| compound | space group | case | theory | remark | result |
|---|---|---|---|---|---|
| YZn3N3 | P6_3/mmc, #194 | H_i center | DD-RSH-CAM | - | transition level above valence band (+1/0) 2.06 eV; transition level below conduction band (+1/0) 0.00 eV |
| CsSb(PO4)2 | P-3, #147 | Ge_Sb center | r2SCAN with HSE06 band edges | further charges may be stable | transition level above valence band (0/-1) 2.12 eV; transition level below conduction band (0/-1) 3.12 eV |
| Ge5Si11 | Cm, #8 | As_Ge center, site 2a at 0.87 0 0.06 | r2SCAN with HSE06 band edges | - | transition level above valence band (+1/0) 1.02 eV; transition level below conduction band (+1/0) 0.03 eV |
| stannite-type Cu2CdSiTe4 | - | Vac_Te center | DD-RSH-CAM | - | transition level above valence band (+1/0) 0.16 eV; transition level below conduction band (+1/0) 1.35 eV; transition level above valence band (0/-1) 1.16 eV; transition level below conduction band (0/-1) 0.34 eV; transition level above valence band (-1/-2) 1.22 eV; transition level below conduction band (-1/-2) 0.29 eV |
| La3BO3N2 | Pnma | O vacancy, site 4c at 0.4 0.25 0.42 | r2SCAN with HSE06 band edges | further charges may be stable | transition level above valence band (+2/+1) 2.07 eV; transition level below conduction band (+2/+1) 0.08 eV; transition level above valence band (+1/0) 2.12 eV; transition level below conduction band (+1/0) 0.03 eV |
| Sr3ZnPtO6 | R-3c, #167 | Vac_Pt center | HSE06 | - | transition level above valence band (0/-2) 0.84 eV; transition level below conduction band (0/-2) 3.55 eV; transition level above valence band (-2/-3) 1.23 eV; transition level below conduction band (-2/-3) 3.16 eV; transition level above valence band (-3/-4) 1.43 eV; transition level below conduction band (-3/-4) 2.96 eV |
| monoclinic hafnium dioxide | - | Pd_i center | DD-RSH-CAM | - | transition level above valence band (+1/0) 4.06 eV; transition level below conduction band (+1/0) 2.81 eV; transition level above valence band (0/-2) 5.74 eV; transition level below conduction band (0/-2) 1.13 eV |
| BaBi2O6 | P-31m, #162 | O_i center | r2SCAN with HSE06 band edges | - | transition level above valence band (+4/+3) 0.07 eV; transition level below conduction band (+4/+3) 2.75 eV; transition level above valence band (+1/0) 1.71 eV; transition level below conduction band (+1/0) 1.11 eV |
| BeZnSi2As4 | I-4 | Zn vacancy | r2SCAN with HSE06 band edges | further charges may be stable | transition level above valence band (+2/-1) 0.12 eV; transition level below conduction band (+2/-1) 1.64 eV; transition level above valence band (-1/-2) 0.20 eV; transition level below conduction band (-1/-2) 1.56 eV |
| Sr2AlGeP | P21/m | Sr vacancy, site 2e at 0.18 0.25 0.4 | r2SCAN+rVV10 with HSE06 band edges | - | transition level above valence band (0/-2) 0.20 eV; transition level below conduction band (0/-2) 0.49 eV |
| MgZnTe2 | I-42d | V on Mg's site | r2SCAN+rVV10 with HSE06 band edges | - | transition level above valence band (+1/0) 1.04 eV; transition level below conduction band (+1/0) 1.75 eV; transition level above valence band (0/-1) 2.49 eV; transition level below conduction band (0/-1) 0.30 eV |
| CsHoZnTe3 | Cmcm, #63 | Mg_Ho center | r2SCAN+rVV10 with HSE06 band edges | further charges may be stable; 4f levels left out | transition level above valence band (0/-1) 0.28 eV; transition level below conduction band (0/-1) 1.79 eV |
| AlN (aluminium nitride) | - | Mg_Al–S_N center | PBE0 | at or just beyond a band edge in HSE06 | transition level above valence band (0/-1) 6.09 eV; transition level below conduction band (0/-1) 0.23 eV |
| tetragonal SrTiO3 | I4/mcm | Mg on Ti's site next to Nb on Ti's site | HSE06 | sensitive to the host's soft mode; the perfect host can distort, which the reference lacks; the host may rearrange around Mg_Ti–Nb_Ti(+1) | transition level above valence band (+1/-1) 0.66 eV |
| WN2 (tungsten dinitride) | Fd-3m, #227 | Vac_N center | DD-RSH-CAM | - | transition level above valence band (+1/0) 1.81 eV; transition level below conduction band (+1/0) 0.00 eV |
| ThNF (thorium nitride fluoride) | R-3m, #166 | Vac_N center | r2SCAN with HSE06 band edges | - | transition level above valence band (+3/+2) 0.90 eV; transition level below conduction band (+3/+2) 2.38 eV; transition level above valence band (+2/+1) 1.79 eV; transition level below conduction band (+2/+1) 1.49 eV |